Calculated properties

crystal & space group & theory & effective mass of electrons [m_0] \\
\hline
tetragonal AgAl3In2Se8 & P-4 & DFT (PBEsol) & 0.15 \\
YNiSb & F-43m & r2SCAN meta-GGA & 0.68 \\
monoclinic Cs3HIF & P21/m & r2SCAN+rVV10 & 1.20 \\
triclinic Sn2Ta3SbO12 & P1 & HSE06 hybrid DFT & 0.85 \\